DFT results

When monoclinic C8Si7Sn [Cm] (-3% uniaxial strain along [001]) is calculated with DFT-PBE, the longest Si–X distance (X = first-shell neighbor) is 1.972 Å and the mean transverse strain ε_trans is 0.498 %.